{"formula": "PbZnP₂O₇", "sg": "P2₁/c, monoclinic", "xc": "DFT (r2SCAN)", "m_e* [m_0]": 1.10}
{"formula": "CaAl₂SiO₆", "sg": "Cc, monoclinic", "xc": "DFT (r2SCAN)", "m_e* [m_0]": 0.44}
{"formula": "ZnBe3Se4", "sg": "I-42m", "xc": "r2SCAN+rVV10, without spin-orbit coupling, over all directions", "m_e* [m_0]": 0.41}
{"formula": "Na₂Sc₂S₃Te", "sg": "C2, monoclinic", "xc": "DFT (PBEsol)", "remark": "doubtful", "m_e* [m_0]": 2.37}